Simulation summary

compound, symmetry, functional, remark, result
orthorhombic Cr1 Rh5 V2, "Amm2, no. 38", SevenNet-l3i5 (machine-learned potential), not the ground state, volume of the unit cell (Z = 2) 218.9 Å³
Ag6BiSb, Pmm2, DFT-PBEsol, -, unit cell volume 153.6 Å³; number of atoms in the cell 8
ZrGe3O8, C2/m, DFT (LDA), -, unit-cell volume 237.6 Å³; number of formula units Z 2
AgBi2Sb, Pmmm, DFT-r2SCAN, -, cell volume V (Z = 1) 116.5 Å³
rhombohedral Ga2 Na1 Pt1, "R-3m, no. 166", DFT-r2SCAN, -, "volume of the conventional unit cell (hexagonal axes, Z = 12) 919.2 Å³; volume per atom 19.15 Å³"
tetragonal B1 Mg2, "P4_2/mnm, no. 136", DFT-PBE, -, volume of the conventional unit cell 105.7 Å³; number of formula units Z 2
tetragonal Ba1 Bi2 Cr2 O1, "P4/mmm, no. 123", DFT-PBE, -, unit cell volume 143.2 Å³; number of atoms in the cell 6; volume per atom 23.87 Å³
Cd3SeTe2, P3m1, DFT-PBEsol, -, unit-cell volume (Z = 2) 386.1 Å³; volume per atom 32.18 Å³
orthorhombic Ca2 Ir3 La2 Ru1 Sn4, "Fmm2, no. 42", r2SCAN+rVV10+SOC, -, cell volume (48 atoms) 1145 Å³
trigonal Al2 Fe9 Si1, "P-3m1, no. 164", PET-OMat-S (machine-learned potential), -, cell volume V (Z = 1) 143.1 Å³
tetragonal O6 Pb1 Sn1 Ti2, "P4/mmm, no. 123", DFT-r2SCAN, -, unit-cell volume (10 atoms) 121.4 Å³
2H-TaS2, P63/mmc, optB86b-vdW, -, cell volume 114.8 Å³; number of atoms in the cell 6; volume per atom 19.13 Å³